{"compound": "MnSnSbAsO8", "space_group": "Cm, #8", "method": "PET-OMat-S (machine-learned potential)", "unit-cell volume [Å³]": 341.1, "number of formula units Z": 2, "volume per atom [Å³]": 14.21}
{"compound": "PbGeSO6", "space_group": "P312", "method": "DFT-PBEsol", "conventional cell volume (9 atoms) [Å³]": 107.8, "volume per atom [Å³]": 11.98}
{"compound": "HfPt5", "space_group": "Cmmm, #65", "method": "AM05", "volume of the conventional unit cell [Å³]": 185.4, "number of atoms in the cell": 12}
{"compound": "Ta3Ti4", "space_group": "I4/mmm, #139", "method": "DFT-PBEsol", "volume of the conventional unit cell (14 atoms) [Å³]": 235.9, "volume per atom [Å³]": 16.85}
{"compound": "antifluorite K2O", "method": "PBE0", "conventional cell volume (12 atoms) [Å³]": 260.8}
{"compound": "NaCl-type CdSe", "method": "r2SCAN+rVV10", "cell volume (Z = 4) [Å³]": 180.9}
{"compound": "Mg3In2S6", "space_group": "P3m1", "method": "r2SCAN+rVV10", "cell volume V [Å³]": 252.7, "number of formula units Z": 1, "volume per atom [Å³]": 22.97}
{"compound": "Au5Sn", "space_group": "R32", "method": "vdW-DF-cx", "unit cell volume (hexagonal axes) [Å³]": 325.2, "number of atoms in the cell": 18, "volume per atom [Å³]": 18.07}
{"compound": "Hf2Ti2Al3", "space_group": "P6/mmm, #191", "method": "WC", "unit cell volume (7 atoms) [Å³]": 121.3}
{"compound": "cubic Cu2Te", "method": "r2SCAN+rVV10", "unit cell volume [Å³]": 225.1, "number of atoms in the cell": 12}
{"compound": "BaSrO2", "space_group": "P4/mmm, #123", "method": "DFT (LDA)", "unit cell volume [Å³]": 73.87, "number of formula units Z": 1}
{"compound": "Zr6CN5", "space_group": "P4/mmm, #123", "method": "DFT-PBEsol", "cell volume (12 atoms) [Å³]": 143.4, "volume per atom [Å³]": 11.95}
{"compound": "C4H3F2N", "space_group": "Pbca, #61", "method": "r2SCAN+D3(BJ)", "remark": "doubtful", "volume of the conventional unit cell (Z = 8) [Å³]": 796.4, "volume per atom [Å³]": 9.956}
{"compound": "MnFeGa2", "space_group": "P4/mmm", "method": "DFT-PBEsol", "volume of the unit cell [Å³]": 49.91, "number of formula units Z": 1, "volume per atom [Å³]": 12.48}
{"compound": "cassiterite (SnO2)", "method": "DFT-PBE", "unit cell volume [Å³]": 75.49, "number of atoms in the cell": 6, "volume per atom [Å³]": 12.58}
{"compound": "Eu3Ni2In7", "space_group": "Cmmm", "method": "PBE+U", "conventional cell volume [Å³]": 622.8, "number of atoms in the cell": 24}